Formula & Symmetry & Theory & Mean Bader basin volume (Rb) [Å³] & Mean Bader basin volume (O) [Å³] & Mean Bader basin volume (Cl) [Å³] \\
\hline
Rb6OCl4 & #167 & r2SCAN+rVV10 & 28.0 & 18.8 & 38.6 \\